DFT results

According to r2SCAN+rVV10, the lutetium gold antimonide Lu<sub>3</sub>Au<sub>3</sub>Sb<sub>4</sub> in I-43d has a rigidity modulus of 45 GPa and an elastic modulus of 116 GPa. According to r2SCAN+rVV10, Cs3Tl2Cl9 in R-3c has a rigidity modulus of 9.5 GPa, an elastic modulus of 24.2 GPa, a Poisson ratio of 0.28, a mass per unit volume of 4.40 g/cc, a B of 18.2 GPa and a universal elastic anisotropy index of 0.24. At the r²SCAN level, intermetallic SrPd in Pnma shows a rigidity modulus of 20.3 GPa, an elastic modulus of 52.6 GPa, a Poisson ratio of 0.30, a mass per unit volume of 5.93 g/cc, a B of 43.4 GPa and a universal elastic anisotropy index of 0.35. At the r²SCAN level, CaFe6Al6 in Immm shows a rigidity modulus of 80 GPa and an elastic modulus of 195 GPa. According to r2SCAN+rVV10, intermetallic HfSnBi in P4/nmm has a rigidity modulus of 55.5 GPa, an elastic modulus of 139 GPa, a Poisson ratio of 0.25, a mass per unit volume of 11.5 g/cc, a B of 92.3 GPa and a universal elastic anisotropy index of 0.44. Experimentally, AuSn (NiAs type, P63/mmc) has a density of 11.6 g/cm³. Experimentally, AuSn (δ, P63/mmc) has a Young's modulus of 87 GPa (bulk specimen, nanoindentation) and a Poisson's ratio of 0.3 (bulk specimen, resonance). At the r²SCAN level, AuSn in Fm-3m shows a rigidity modulus of 11.7 GPa, an elastic modulus of 33.5 GPa, a Poisson ratio of 0.43, a mass per unit volume of 11.4 g/cc, a B of 82.4 GPa and a universal elastic anisotropy index of 82. At the r²SCAN level, BaSr2O3 in P-3m1 shows a rigidity modulus of 50 GPa and an elastic modulus of 126 GPa. According to PBEsol, the hafnium vanadium hydride HfV<sub>2</sub>H<sub>4</sub> in I4<sub>1</sub>/a has a rigidity modulus of 71 GPa and an elastic modulus of 189 GPa. According to r²SCAN, CaMgZn in P4/nmm has a rigidity modulus of 17.8 GPa, an elastic modulus of 45.9 GPa, a Poisson ratio of 0.29, a mass per unit volume of 2.90 g/cc, a B of 37.0 GPa and a universal elastic anisotropy index of 2.2. At the r²SCAN level, Ti2NbMo5 in I4/mmm shows a rigidity modulus of 47.5 GPa, an elastic modulus of 133 GPa, a Poisson ratio of 0.40, a mass per unit volume of 8.75 g/cc, a B of 215 GPa and a universal elastic anisotropy index of 1.5. According to r2SCAN+U, the barium magnesium cobalt fluoride BaMgCoF<sub>6</sub> in C2/c has a rigidity modulus of 23.9 GPa, an elastic modulus of 63.9 GPa, a Poisson ratio of 0.34, a mass per unit volume of 4.04 g/cc, a B of 65.6 GPa and a universal elastic anisotropy index of 1.5. At the r²SCAN level, intermetallic ZrNi<sub>2</sub>RuBe<sub>2</sub> in Cmmm shows a rigidity modulus of 104 GPa and an elastic modulus of 263 GPa. At the r²SCAN level, Li<sub>3</sub>Gd(BO<sub>3</sub>)<sub>2</sub> in P2<sub>1</sub>/c shows a rigidity modulus of 43.3 GPa, an elastic modulus of 111 GPa, a Poisson ratio of 0.28, a mass per unit volume of 3.92 g/cc, a B of 84.6 GPa and a universal elastic anisotropy index of 0.38. At the r2SCAN+U level, the aluminum molybdenum oxide AlMo<sub>3</sub>O<sub>6</sub> in R-3 shows a rigidity modulus of 82 GPa and an elastic modulus of 218 GPa. At the r2SCAN+rVV10 level, Te<sub>4</sub>S in C2 shows a rigidity modulus of 14 GPa and an elastic modulus of 34 GPa. At the r²SCAN level, ordered YIn<sub>0.5</sub>Ga<sub>0.5</sub> in P4/mmm shows a rigidity modulus of 29.6 GPa, an elastic modulus of 77.1 GPa, a Poisson ratio of 0.30, a mass per unit volume of 6.14 g/cc, a B of 64.8 GPa and a universal elastic anisotropy index of 3.0. At the r²SCAN level, the scandium iron gallium carbide ScFe<sub>2</sub>Ga<sub>2</sub>C in P4/mmm shows a rigidity modulus of 72.5 GPa, an elastic modulus of 183 GPa, a Poisson ratio of 0.26, a mass per unit volume of 6.40 g/cc, a B of 127 GPa and a universal elastic anisotropy index of 0.33. At the r2SCAN+U level, the copper manganese oxide CuMn<sub>2</sub>O<sub>5</sub> in Cc shows a rigidity modulus of 87.3 GPa, an elastic modulus of 227 GPa, a Poisson ratio of 0.30, a mass per unit volume of 5.45 g/cc, a B of 187 GPa and a universal elastic anisotropy index of 0.36. At the r²SCAN level, intermetallic SrCa<sub>5</sub> in Pmmn shows a rigidity modulus of 8.6 GPa, an elastic modulus of 21.9 GPa, a Poisson ratio of 0.28, a mass per unit volume of 1.76 g/cc, a B of 16.7 GPa and a universal elastic anisotropy index of 3.6. At the r2SCAN+U level, the copper iron indium oxide CuFeInO<sub>4</sub> in P2/m shows a rigidity modulus of 57 GPa and an elastic modulus of 153 GPa. At the r²SCAN level, Sc<sub>6</sub>SeS<sub>4</sub> in C2/m shows a rigidity modulus of 50 GPa and an elastic modulus of 128 GPa. At the r²SCAN level, intermetallic Cu<sub>3</sub>Ag<sub>2</sub> in P4/nmm shows a rigidity modulus of 33.0 GPa, an elastic modulus of 91.2 GPa, a Poisson ratio of 0.38, a mass per unit volume of 9.78 g/cc, a B of 128 GPa and a universal elastic anisotropy index of 4.6. At the r²SCAN level, the strontium rhodium gallium antimonide Sr<sub>2</sub>Rh<sub>4</sub>GaSb<sub>3</sub> in P-4m2 shows a rigidity modulus of 28.7 GPa, an elastic modulus of 78.8 GPa, a Poisson ratio of 0.37, a mass per unit volume of 8.00 g/cc, a B of 103 GPa and a universal elastic anisotropy index of 1.1. At the r²SCAN level, intermetallic Nb<sub>4</sub>Ru in C2/m shows a rigidity modulus of 72 GPa and an elastic modulus of 193 GPa. Experimentally, Sc2Te3 (hexagonal) has a density of 5.29 g/cm³ (298 K). According to r2SCAN+rVV10, the scandium telluride Sc<sub>2</sub>Te<sub>3</sub> in R-3m has a rigidity modulus of 19.7 GPa, an elastic modulus of 48.5 GPa, a Poisson ratio of 0.23, a mass per unit volume of 5.24 g/cc, a B of 28.6 GPa and a universal elastic anisotropy index of 1.1. At the r²SCAN level, intermetallic FeSn in C2/m shows a rigidity modulus of 49.0 GPa, an elastic modulus of 123 GPa, a Poisson ratio of 0.26, a mass per unit volume of 8.12 g/cc, a B of 85.0 GPa and a universal elastic anisotropy index of 0.35. At the r²SCAN level, BaBi<sub>6</sub>O<sub>4</sub>(PO<sub>4</sub>)<sub>4</sub> in P-1 shows a rigidity modulus of 35.9 GPa, an elastic modulus of 90.5 GPa, a Poisson ratio of 0.26, a mass per unit volume of 7.00 g/cc, a B of 62.3 GPa and a universal elastic anisotropy index of 0.82. According to r²SCAN, AlCr(BO3)2 in C2/m has a rigidity modulus of 97 GPa and an elastic modulus of 249 GPa. At the r2SCAN+U level, the titanium vanadium oxide Ti<sub>5</sub>V<sub>2</sub>O<sub>13</sub> in P-1 shows a rigidity modulus of 102 GPa and an elastic modulus of 262 GPa. At the r²SCAN level, intermetallic Mg<sub>2</sub>Pd<sub>9</sub>Au in P4/mmm shows a rigidity modulus of 46.3 GPa, an elastic modulus of 126 GPa, a Poisson ratio of 0.36, a mass per unit volume of 10.9 g/cc, a B of 155 GPa and a universal elastic anisotropy index of 1.4. According to r²SCAN, Fe2WAl in Fm-3m has a rigidity modulus of 122 GPa, an elastic modulus of 300 GPa, a Poisson ratio of 0.23, a mass per unit volume of 10.5 g/cc, a B of 187 GPa and a universal elastic anisotropy index of 0.29. At the r²SCAN level, WC-type ZrTe shows a rigidity modulus of 58 GPa and an elastic modulus of 147 GPa.